a-GeS was studied in r2SCAN+rVV10 (remark: a learned potential made the glass; this method failed its lab check; its conductivities tend to be low), where its Allen–Feldman (AF) thermal conductivity at T = 300 K equals 0.256 W m-1 K-1 and its thermal diffusivity α at 300 K equals 0.160 mm²/s.
TlNdTe2 in R-3m was studied in r2SCAN+rVV10 (remark: without LO-TO splitting), where its highest phonon wavenumber at q = 0 (without LO–TO splitting) equals 142 cm⁻¹.